Calculated properties

Ca2BiTaO6 (Cmc21)
functional: r²SCAN
50 K vibrational entropy: 27 J/(mol K)
100 K vibrational entropy: 75 J/(mol K)
200 K vibrational entropy: 168 J/(mol K)
298 K vibrational entropy: 242 J/(mol K)
600 K vibrational entropy: 396 J/(mol K)
1000 K vibrational entropy: 518 J/(mol K)

trigonal Ba<sub>3</sub>CoO<sub>9</sub>Ru<sub>2</sub> (P-3m1)
functional: r²SCAN+U
50 K vibrational entropy: 21 J/(mol K)
100 K vibrational entropy: 87 J/(mol K)
200 K vibrational entropy: 225 J/(mol K)
298 K vibrational entropy: 338 J/(mol K)
600 K vibrational entropy: 572 J/(mol K)
1000 K vibrational entropy: 756 J/(mol K)

tetragonal Mg<sub>6</sub>O<sub>8</sub>VZn (P4/mmm)
functional: r²SCAN+U
50 K vibrational entropy: 3 J/(mol K)
100 K vibrational entropy: 32 J/(mol K)
200 K vibrational entropy: 136 J/(mol K)
298 K vibrational entropy: 243 J/(mol K)
600 K vibrational entropy: 483 J/(mol K)
1000 K vibrational entropy: 678 J/(mol K)

monoclinic Nb<sub>2</sub>PdS<sub>4</sub>Se<sub>2</sub> (C2/m)
functional: r²SCAN+rVV10
50 K vibrational entropy: 24.3 J/(mol K)
100 K vibrational entropy: 75.6 J/(mol K)
200 K vibrational entropy: 177.3 J/(mol K)
298 K vibrational entropy: 253.8 J/(mol K)
600 K vibrational entropy: 402.3 J/(mol K)
1000 K vibrational entropy: 514.8 J/(mol K)

PtScTaO6 (P42nm)
functional: r²SCAN
50 K vibrational entropy: 9.0 J/(mol K)
100 K vibrational entropy: 36.0 J/(mol K)
200 K vibrational entropy: 100.8 J/(mol K)
298 K vibrational entropy: 159.3 J/(mol K)
600 K vibrational entropy: 291.6 J/(mol K)
1000 K vibrational entropy: 400.5 J/(mol K)

orthorhombic Cs<sub>2</sub>Mn<sub>3</sub>Se<sub>4</sub> (Ibam)
functional: r²SCAN+rVV10
50 K vibrational entropy: 66.6 J/(mol K)
100 K vibrational entropy: 160.2 J/(mol K)
200 K vibrational entropy: 291.6 J/(mol K)
298 K vibrational entropy: 375.3 J/(mol K)
600 K vibrational entropy: 529.2 J/(mol K)
1000 K vibrational entropy: 643.5 J/(mol K)

monoclinic silver ferrite (AgFeO<sub>2</sub>) (C2/c)
functional: r²SCAN+U
50 K vibrational entropy: 10.0 J/(mol K)
100 K vibrational entropy: 28.4 J/(mol K)
200 K vibrational entropy: 65.2 J/(mol K)
298 K vibrational entropy: 95.6 J/(mol K)
600 K vibrational entropy: 158.0 J/(mol K)
1000 K vibrational entropy: 207.2 J/(mol K)

Gd2S3-type yttria (Y2O3)
functional: r²SCAN
50 K vibrational entropy: 5.5 J/(mol K)
100 K vibrational entropy: 23.5 J/(mol K)
200 K vibrational entropy: 67.0 J/(mol K)
298 K vibrational entropy: 104.0 J/(mol K)
600 K vibrational entropy: 182.0 J/(mol K)
1000 K vibrational entropy: 243.5 J/(mol K)
measured: Y2O3 (cubic, Ia-3): standard entropy = 99 J/(mol K) (298 K)

trigonal BaMnO<sub>6</sub>Rh (P312)
functional: r²SCAN
50 K vibrational entropy: 18.0 J/(mol K)
100 K vibrational entropy: 52.2 J/(mol K)
200 K vibrational entropy: 122.4 J/(mol K)
298 K vibrational entropy: 183.6 J/(mol K)
600 K vibrational entropy: 317.7 J/(mol K)
1000 K vibrational entropy: 427.5 J/(mol K)

triclinic barium tetraphosphate (Ba<sub>3</sub>P<sub>4</sub>O<sub>13</sub>) (P-1)
functional: r²SCAN
50 K vibrational entropy: 48 J/(mol K)
100 K vibrational entropy: 136 J/(mol K)
200 K vibrational entropy: 288 J/(mol K)
298 K vibrational entropy: 410 J/(mol K)
600 K vibrational entropy: 680 J/(mol K)
1000 K vibrational entropy: 912 J/(mol K)

Al2SiSe (I-42d)
functional: r²SCAN
50 K vibrational entropy: 8.4 J/(mol K)
100 K vibrational entropy: 30.4 J/(mol K)
200 K vibrational entropy: 72.4 J/(mol K)
298 K vibrational entropy: 105.2 J/(mol K)
600 K vibrational entropy: 169.6 J/(mol K)
1000 K vibrational entropy: 219.2 J/(mol K)

cubic lithium barium fluoride (LiBaF<sub>3</sub>) (Pm-3m)
functional: r²SCAN
50 K vibrational entropy: 9.5 J/(mol K)
100 K vibrational entropy: 35.5 J/(mol K)
200 K vibrational entropy: 88.5 J/(mol K)
298 K vibrational entropy: 129.5 J/(mol K)
600 K vibrational entropy: 210.5 J/(mol K)
1000 K vibrational entropy: 273.0 J/(mol K)

VSi2 (Fddd)
functional: r²SCAN
50 K vibrational entropy: 0.9 J/(mol K)
100 K vibrational entropy: 7.8 J/(mol K)
200 K vibrational entropy: 32.4 J/(mol K)
298 K vibrational entropy: 54.9 J/(mol K)
600 K vibrational entropy: 102.0 J/(mol K)
1000 K vibrational entropy: 139.2 J/(mol K)
measured: VSi2 (P6222): standard entropy = 14 cal/(mol K) (298 K)

ZnSe (R3m)
functional: r²SCAN
50 K vibrational entropy: 9.6 J/(mol K)
100 K vibrational entropy: 26.6 J/(mol K)
200 K vibrational entropy: 54.2 J/(mol K)
298 K vibrational entropy: 72.6 J/(mol K)
600 K vibrational entropy: 106.4 J/(mol K)
1000 K vibrational entropy: 131.8 J/(mol K)
measured: ZnSe (F-43m): standard entropy = 72.12 J/(mol K) (298 K, from fit to measured heat capacities, calorimetry)

trigonal LuRb<sub>2</sub>S<sub>4</sub>Sc (P-3m1)
functional: r²SCAN+rVV10
50 K vibrational entropy: 29.6 J/(mol K)
100 K vibrational entropy: 91.2 J/(mol K)
200 K vibrational entropy: 194.4 J/(mol K)
298 K vibrational entropy: 266.4 J/(mol K)
600 K vibrational entropy: 400.8 J/(mol K)
1000 K vibrational entropy: 501.6 J/(mol K)

monoclinic vanadium(III) sulfate (V<sub>2</sub>(SO<sub>4</sub>)<sub>3</sub>) (C2/c)
functional: r²SCAN+U
50 K vibrational entropy: 17 J/(mol K)
100 K vibrational entropy: 66 J/(mol K)
200 K vibrational entropy: 172 J/(mol K)
298 K vibrational entropy: 267 J/(mol K)
600 K vibrational entropy: 488 J/(mol K)
1000 K vibrational entropy: 682 J/(mol K)